DFT results

r2SCAN+U predicts that tetragonal ordered Ba0.8Sr0.2FeO3 in P4/mmm, no. 123 has a volume of 12 Å³ per atom.

DFT (r2SCAN) gives orthorhombic Pd3Y2Ge5 in Ibam, no. 72 a volume of 18 Å³ per atom.

DFT (PBEsol) predicts that monoclinic TlCs2As in P2_1/m, no. 11 has a volume of 40 Å³ per atom.

DFT (r2SCAN) gives orthorhombic Ni2PtFe in F222, no. 22 a volume of 12 Å³ per atom.

DFT (r2SCAN) gives Ba2Pt4Zn3Sn in P-4m2 a volume of 22 Å³ per atom.

DFT (r2SCAN) gives cubic V3TiN4 in Pm-3m, no. 221 a volume of 9 Å³ per atom.

DFT (r2SCAN) predicts that tetragonal AuPt5V4 in P4/mmm, no. 123 has a volume of 15 Å³ per atom.

DFT (PBEsol) gives orthorhombic ordered Sn0.25Ge0.75 in Imm2, no. 44 a volume of 26 Å³ per atom.